Simulation summary

Pd3Hg2 (space group I4/mmm) by a learned potential, harmonic, on a structure that the potential relaxed and DFT didn't → first phononic band gap edge ratio from a machine-learned interatomic potential (upper/lower, 1 when there is no gap) 1, E_ZP (ML potential) 22.0 meV atom⁻¹, S_vib (298 K, MLIP) 207.5 J/(mol K)
potassium manganese vanadium oxide (KMnVO4) (space group I212121, No. 24) by a learned potential, harmonic, on a structure that the potential relaxed and DFT didn't → first phononic band gap edge ratio from a machine-learned interatomic potential (upper/lower, 1 when there is no gap) 1.02, E_ZP (ML potential) 64.4 meV atom⁻¹, S_vib (298 K, MLIP) 160.3 J/(mol K)
GeNF (space group Iba2, No. 45), element: N by PET-MAD, harmonic (on a structure that the potential relaxed and DFT didn't) → first phononic band gap edge ratio from a machine-learned interatomic potential (upper/lower, 1 when there is no gap) 1.6, E_ZP (ML potential) 75.5 meV atom⁻¹, S_vib (298 K, MLIP) 61.5 J/(mol K), harmonic vibrational heat capacity at T = 298 K using a machine-learning force field (MLFF) 53.4 J/(mol K), average vibrational frequency of N from a machine-learning potential 625 1/cm
ZrSnTe (space group P4/nmm), element: Te by a learned potential, harmonic, on a structure that the potential relaxed and DFT didn't → first phononic band gap edge ratio from a machine-learned interatomic potential (upper/lower, 1 when there is no gap) 1, E_ZP (ML potential) 26.0 meV atom⁻¹, S_vib (298 K, MLIP) 109.8 J/(mol K), average vibrational frequency of Te from a machine-learning potential 122 1/cm, rms displacement of Te along one axis at 298 K from a machine-learned potential 0.073 Å
tungsten rhodium telluride (W3Rh12Te) (space group P-6m2, No. 187), element: Te by a learned potential, harmonic, on a structure that the potential relaxed and DFT didn't → first phononic band gap edge ratio from a machine-learned interatomic potential (upper/lower, 1 when there is no gap) 1, E_ZP (ML potential) 31.2 meV atom⁻¹, S_vib (298 K, MLIP) 515 J/(mol K), average vibrational frequency of Te from a machine-learning potential 128 1/cm, rms displacement of Te along one axis at 298 K from a machine-learned potential 0.067 Å
barium holmium oxide (Ba3Ho2O6) (space group R-3c, No. 167) by a learned potential, harmonic, on a structure that the potential relaxed and DFT didn't → first phononic band gap edge ratio from a machine-learned interatomic potential (upper/lower, 1 when there is no gap) 1.07, E_ZP (ML potential) 43.0 meV atom⁻¹, S_vib (298 K, MLIP) 321 J/(mol K)
TeO2 (tellurium(IV) oxide) (space group P-421m, No. 113) by a learned potential, harmonic, on a structure that the potential relaxed and DFT didn't → first phononic band gap edge ratio from a machine-learned interatomic potential (upper/lower, 1 when there is no gap) 1.04, E_ZP (ML potential) 62.7 meV atom⁻¹, S_vib (298 K, MLIP) 72.9 J/(mol K) [observed: TeO2 (P41212): standard entropy = 17.7 cal/(mol K) (298 K)]
potassium copper telluride (KCu3Te3) (space group Pm-3n, No. 223), element: K by a learned potential, harmonic, on a structure that the potential relaxed and DFT didn't → first phononic band gap edge ratio from a machine-learned interatomic potential (upper/lower, 1 when there is no gap) 1.14, E_ZP (ML potential) 20.7 meV atom⁻¹, S_vib (298 K, MLIP) 318.5 J/(mol K), average vibrational frequency of K from a machine-learning potential 88 1/cm, rms displacement of K along one axis at 298 K from a machine-learned potential 0.177 Å
NiAs-type TiAs (space group P63/mmc) by PET-MAD, harmonic (on a structure that the potential relaxed and DFT didn't) → first phononic band gap edge ratio from a machine-learned interatomic potential (upper/lower, 1 when there is no gap) 1, E_ZP (ML potential) 35.5 meV atom⁻¹, S_vib (298 K, MLIP) 58.4 J/(mol K), harmonic vibrational heat capacity at T = 298 K using a machine-learning force field (MLFF) 46.2 J/(mol K)
Pd8Pt11Zn5 intermetallic (space group P4/mmm, No. 123) by a learned potential, harmonic, on a structure that the potential relaxed and DFT didn't → first phononic band gap edge ratio from a machine-learned interatomic potential (upper/lower, 1 when there is no gap) 1, E_ZP (ML potential) 25.9 meV atom⁻¹, S_vib (298 K, MLIP) 888 J/(mol K)
LaAgOSe (space group P4/nmm, No. 129), element: Ag by a learned potential, harmonic, on a structure that the potential relaxed and DFT didn't → first phononic band gap edge ratio from a machine-learned interatomic potential (upper/lower, 1 when there is no gap) 1.43, E_ZP (ML potential) 34.3 meV atom⁻¹, S_vib (298 K, MLIP) 139.6 J/(mol K), average vibrational frequency of Ag from a machine-learning potential 84 1/cm, rms displacement of Ag along one axis at 298 K from a machine-learned potential 0.126 Å
BaNbO2N (space group P4/nmm, No. 129) by a learned potential, harmonic, on a structure that the potential relaxed and DFT didn't → first phononic band gap edge ratio from a machine-learned interatomic potential (upper/lower, 1 when there is no gap) 1.03, E_ZP (ML potential) 60.0 meV atom⁻¹, S_vib (298 K, MLIP) 113.0 J/(mol K)
calcium magnesium germanide (CaMg4Ge3) (space group P4/mmm, No. 123), element: Ca by a learned potential, harmonic, on a structure that the potential relaxed and DFT didn't → first phononic band gap edge ratio from a machine-learned interatomic potential (upper/lower, 1 when there is no gap) 1.09, E_ZP (ML potential) 33.5 meV atom⁻¹, S_vib (298 K, MLIP) 256.0 J/(mol K), average vibrational frequency of Ca from a machine-learning potential 110 1/cm, rms displacement of Ca along one axis at 298 K from a machine-learned potential 0.136 Å
lithium rhodium boride (LiRh6B4) (space group P-6m2, No. 187) by a learned potential, harmonic, on a structure that the potential relaxed and DFT didn't → first phononic band gap edge ratio from a machine-learned interatomic potential (upper/lower, 1 when there is no gap) 1, E_ZP (ML potential) 51.8 meV atom⁻¹, S_vib (298 K, MLIP) 253 J/(mol K)
Ba2Pd (space group R-3m) by a learned potential, harmonic, on a structure that the potential relaxed and DFT didn't → first phononic band gap edge ratio from a machine-learned interatomic potential (upper/lower, 1 when there is no gap) 1.11, E_ZP (ML potential) 13.2 meV atom⁻¹, S_vib (298 K, MLIP) 162.0 J/(mol K)
Ba3Ge2O7 (space group C2, No. 5) by PET-MAD, harmonic (on a structure that the potential relaxed and DFT didn't) → first phononic band gap edge ratio from a machine-learned interatomic potential (upper/lower, 1 when there is no gap) 1.04, E_ZP (ML potential) 55.2 meV atom⁻¹, S_vib (298 K, MLIP) 329 J/(mol K), harmonic vibrational heat capacity at T = 298 K using a machine-learning force field (MLFF) 242 J/(mol K)
Ta2Ni2H3 (space group Cm), element: H by a learned potential, harmonic, on a structure that the potential relaxed and DFT didn't → first phononic band gap edge ratio from a machine-learned interatomic potential (upper/lower, 1 when there is no gap) 1.08, E_ZP (ML potential) 122.9 meV atom⁻¹, S_vib (298 K, MLIP) 143.5 J/(mol K), average vibrational frequency of H from a machine-learning potential 1333 1/cm, rms displacement of H along one axis at 298 K from a machine-learned potential 0.126 Å
VNi2Pd4Pt3 (space group P2/m) by a learned potential, harmonic, on a structure that the potential relaxed and DFT didn't → first phononic band gap edge ratio from a machine-learned interatomic potential (upper/lower, 1 when there is no gap) 1, E_ZP (ML potential) 29.2 meV atom⁻¹, S_vib (298 K, MLIP) 342 J/(mol K)
hafnium tantalum germanide (Hf2TaGe2) (space group P4/mbm, No. 127), element: Ge by a learned potential, harmonic, on a structure that the potential relaxed and DFT didn't → first phononic band gap edge ratio from a machine-learned interatomic potential (upper/lower, 1 when there is no gap) 1.27, E_ZP (ML potential) 30.2 meV atom⁻¹, S_vib (298 K, MLIP) 169.0 J/(mol K), average vibrational frequency of Ge from a machine-learning potential 212 1/cm, rms displacement of Ge along one axis at 298 K from a machine-learned potential 0.060 Å
LiCd2AlS4 (space group I-4) by a learned potential, harmonic, on a structure that the potential relaxed and DFT didn't → first phononic band gap edge ratio from a machine-learned interatomic potential (upper/lower, 1 when there is no gap) 1.14, E_ZP (ML potential) 45.1 meV atom⁻¹, S_vib (298 K, MLIP) 226.4 J/(mol K)
K2Al2As2O7 (space group P-3m1, No. 164) by a learned potential, harmonic, on a structure that the potential relaxed and DFT didn't → first phononic band gap edge ratio from a machine-learned interatomic potential (upper/lower, 1 when there is no gap) 1.09, E_ZP (ML potential) 71.4 meV atom⁻¹, S_vib (298 K, MLIP) 276 J/(mol K)
thallium strontium fluoride (Tl2SrF4) (space group I4/mmm, No. 139) by a learned potential, harmonic, on a structure that the potential relaxed and DFT didn't → first phononic band gap edge ratio from a machine-learned interatomic potential (upper/lower, 1 when there is no gap) 1, E_ZP (ML potential) 31.2 meV atom⁻¹, S_vib (298 K, MLIP) 254.1 J/(mol K)
YHgBi intermetallic (space group P4/nmm, No. 129) by a learned potential, harmonic, on a structure that the potential relaxed and DFT didn't → first phononic band gap edge ratio from a machine-learned interatomic potential (upper/lower, 1 when there is no gap) 1, E_ZP (ML potential) 15.1 meV atom⁻¹, S_vib (298 K, MLIP) 157.5 J/(mol K)
GeAs (germanium monoarsenide) (space group R3m, No. 160) by a learned potential, harmonic, on a structure that the potential relaxed and DFT didn't → first phononic band gap edge ratio from a machine-learned interatomic potential (upper/lower, 1 when there is no gap) 1.1, E_ZP (ML potential) 31.1 meV atom⁻¹, S_vib (298 K, MLIP) 70.8 J/(mol K)